DFT results

With r2SCAN+rVV10, we obtain for BiCa4SbN [I4mm] an interband ε_2 at 0.5 eV of 17, an interband ε_2 at 0.75 eV of 9.9, an interband ε_2 at 1 eV of 13, an interband ε_2 at 1.25 eV of 5.0, an interband ε_2 at 1.5 eV of 3.1 and an interband ε_2 at 2 eV of 0.19. With r2SCAN+rVV10, we obtain for the hafnium chloride HfCl4 [C2/c] a calculated bandgap of 4.2 eV. Calculations on the zirconium molybdenum phosphide ZrMoP [Pnma] with r²SCAN yield a colour parameter L* of 76, an a* coordinate in CIELAB color space of -3, a b* value of 0.00 and a C* (CIELAB color) of 3. With B3LYP, we obtain for the barium osmium bismuth oxide Ba2OsBiO6 [R-3] (uniaxially strained by +0.75% along [1-100]) (remark: not the ground state) a maximum local spin moment of 1.686 Bohr magnetons, an energy relative to the unstrained structure of 0.106 meV per atom and an applied uniaxial stress (σ > 0 for tension) of 0.697 GPa. Calculations on SnGeSi2 [I-42d] (at a temperature of 300 K) with r²SCAN yield a frequency ω at which the normalized cumulative κ_L of 100 nm grains reaches 50% of 84 cm^-1 and a frequency ω at which the normalized cumulative κ_L of 100 nm grains reaches 90% of 140 cm^-1. With HISS, we obtain for Pb6S2TeSe3 [Cm] a calculated bandgap of 1.0 eV. With r²SCAN, we obtain for intermetallic Sc2ZnAl5 [Pbam] a Sc 3d projected DOS at the Fermi level (states/eV per Sc atom) of 0.58, a Zn 3d projected DOS at the Fermi level (states/eV per Zn atom) of 0.012 and an Al 3p projected DOS at the Fermi level (states/eV per Al atom) of 0.18. Calculations on the rubidium chromium oxide RbCr3O8 [C2/m] with r2SCAN+U yield a root-mean-square displacement of rubidium atoms along a at 298 K of 0.178 Å, a u_rms(Rb) along b at 298 K of 0.151 Å, a root-mean-square displacement of rubidium along the c axis at 298 K of 0.118 Å, a root-mean-square displacement of chromium atoms along a at 298 K of 0.093 Å, a u_rms(Cr) along b at 298 K of 0.079 Å and a root-mean-square displacement of chromium along the c axis at 298 K of 0.100 Å. With r²SCAN, we obtain for intermetallic Hf2Ni3CuAl2 [P3m1] (at 9 gigapascals) a cell length a of 4.016 Å, a c-axis lattice parameter of 7.817 Å, a density of 9.894 g/cm³, an average distance from each atom to its closest neighbor of 2.451 Å, a minimum distance from Al to its nearest neighbors of 2.378 Å and a first-shell Al bond distance (max.) of 2.444 Å. With r2SCAN+rVV10, we obtain for C13H9ClO2 [P-1] an electron effective mass at 7° from the normal to the ac plane of 4.3 m₀, an effective mass of electrons at an angle of 3° to the normal of the (100) plane of 8.0 m₀ and an effective mass of electrons at an angle of 5° to the crystallographic c axis of 18 m₀. With r²SCAN, we obtain for the barium tantalum oxide BaTa6O16 [Amm2] a largest electronic linear electro-optic coefficient r^el of 0.37 pm/V. With HSE, we obtain for Cd2Ca3As2S2 [R-3m] a calculated bandgap of 1.8 eV. Calculations on the lithium barium titanium fluoride LiBaTiF6 [C2/c] with HSE yield a calculated E_g (direct) of 3.36 eV. With r²SCAN, we obtain for intermetallic ScNiAl2 [Cmcm] (uniaxially strained by +2.4% along [100]) an average volume per atom of 16 Å³/atom. Calculations on KMo2O2Cl7 [C2/c] with r2SCAN+U+rVV10 yield a number of electrons in occupied 3p states per K atom of 6.0, an occupied K 3p band center relative to the valence band maximum of -11.46 eV, a number of electrons in occupied 4d states per Mo atom of 3.8, an occupied Mo 4d band center relative to the valence band maximum of -3.96 eV, a number of electrons in occupied 2p states per O atom of 4.4 and an occupied O 2p band center relative to the valence band maximum of -4.03 eV. Calculations on Sr on Hf's site next to Ti on Hf's site in HfZrO4 [Pc] (an ordered alloy) with HSE (remark: the host may rearrange around Sr_Hf–Ti_Hf(0)) yield a metastable acceptor ionization energy (0/1−) of 1.70 eV and a metastable (0/1−) charge transition level below the CBM of 3.88 eV. With r2SCAN+U+rVV10, we obtain for Co2Sb2O5 [I4_1/a] a maximum local moment m_max of 2.57 Bohr magnetons, a J_s of 0.00 T and a ferromagnetic stabilization energy relative to the lowest competing magnetic order of -28.5 meV per magnetic atom. With PET-MAD-S 1.6 (machine-learned potential), we obtain for the potassium hafnium hydride K2HfH6 [P-62m] a lowest ω_opt(Γ) (< 0 if imaginary) of 90.12 cm^-1. With r²SCAN, we obtain for intermetallic TiNi9Ga2 [P4/mmm] an average Bader volume of Ti of 8.8 Å^3, an average Bader volume of Ni of 11.5 Å^3 and an average Bader volume of Ga of 11.0 Å^3. With r²SCAN, we obtain for intermetallic Co3Ir [P2_1/m] a magnetic moment of 1.5 μB/atom. With r²SCAN, we obtain for intermetallic Sr3LaZn4 [P4/mmm] an average Bader charge of Sr of 1.23 e, an average Bader charge of La of 1.12 e and an average Bader charge of Zn of -1.20 e. With r²SCAN, we obtain for Sn-119 Mossbauer data on intermetallic Pd8Pt2Sn [C2/m] an isomer shift at Sn nuclei (CaSnO3 or SnO2 standard) of 1.39 mm/s, a Sn quadrupole splitting of 0.13 mm/s, a V_zz(Sn) of -1.54 ×10²¹ V/m² and a Sn quadrupolar asymmetry parameter η_Q of 0.49. Calculations on P-4m2 InGaSb2(112) [zincblende (110)] on F-43m InAs(110), fit 2 with HSE (remark: not checked against measurements) yield a valence band lineup (InGaSb2 measured from InAs) of 0.71 eV and a conduction band lineup (InGaSb2 measured from InAs) of 0.54 eV. Calculations on intermetallic PrTi2Al20 [Fd-3m] with r²SCAN yield a bulk modulus B of 93 GPa. Calculations on conduction-band electrons in TeSe3O9 [Cc] with HSE06 + spin-orbit coupling yield a thermoelectric power at 600 K and a carrier density of 1e+18 cm⁻³ of -690 uV/K, a thermoelectric power at 600 K and a carrier density of 1e+19 cm⁻³ of -492 uV/K, a thermoelectric power at 600 K and a carrier density of 1e+20 cm⁻³ of -294 uV/K and a thermoelectric power at 600 K and a carrier density of 1e+21 cm⁻³ of -102 uV/K. Calculations on the potassium thallium telluride KTlTe [Pnma] with r2SCAN+rVV10 yield a NN Tl–Te separation of 3.21 Å and a NN K–Te separation of 3.57 Å. Calculations on the (S_O–V_O) defect complex in zinc oxide ZnO with PBE0 yield a (2+/0) charge transition level above the VBM of 2.01 eV. With r²SCAN, we obtain for intermetallic MgAgSn [I4/mmm] an interband ε_2 at 3 eV of 4.2 and an interband ε_2 at 5 eV of 3.2. Calculations on the indium gallium antimonide InGaSb2 [R3m] with r²SCAN yield a lowest ω_opt(Γ) (< 0 if imaginary) of 30.75 cm^-1. With r2SCAN with the coupling to phonons, we obtain for ZrNbSi [I4/mmm] (spin-orbit: if heavy) a r2SCAN electronic specific heat coefficient γ, including any spin-orbit correction of 4.31 mJ/(mol K²). Calculations on V_Al^× in tungsten aluminum carbide W4AlC3 [P6_3/mmc] with r²SCAN yield a ΔM_tot per vacancy of 0.00 Bohr magnetons. With HSE, we obtain for a neutral Mo-on-Ta antisite (next to 10 Mo and 4 Ta) in Ta3Mo5 [I4mm] (32-atom cell, Mo-rich) (remark: doubtful: it includes the strain energy of another functional's geometry) a defect formation enthalpy ΔH_f of -0.4 eV.